Computed values

Compound	Space group	Functional	Remark	Result
SnCl4	P2/c	LDA	-	volume of the conventional unit cell 242.3 Å³; number of atoms in the cell 10
C13H10N4O	P-1	r2SCAN+rVV10	-	cell volume (56 atoms) 515.8 Å³
Ti2PbSrO6	P4mm	PBE+U	doubtful	cell volume V (10 atoms) 126.3 Å³; volume per atom 12.63 Å³
FeSi4As4	P1	r2SCAN	-	conventional cell volume 161.5 Å³; number of atoms in the cell 9; volume per atom 17.94 Å³
ordered Cd0.5Zn0.5S	P3m1	PET-MAD-S 1.6 (machine-learned potential)	-	cell volume V (4 atoms) 89.50 Å³
Ag3CuBr4	Pm-3m	r2SCAN	-	cell volume V (8 atoms) 184.8 Å³; volume per atom 23.10 Å³
MnZrLuB6	Pmma	r2SCAN	-	volume of the conventional unit cell (Z = 2) 172.6 Å³
InSb	Pmmn	PBEsol	-	unit cell volume 108.5 Å³; number of formula units Z 2
RhIr5	P4/mmm	PBEsol	-	unit cell volume (Z = 1) 83.76 Å³
W2FeLiO8	C2/c	r2SCAN+U	-	unit cell volume 521.8 Å³; number of atoms in the cell 48
ThCr2Si2-type Pd2BaAs2	-	r2SCAN	-	unit cell volume (10 atoms) 212.8 Å³
AlCdZr4C2	P-6m2	PBE	-	volume of the unit cell 142.9 Å³; number of atoms in the cell 8; volume per atom 17.86 Å³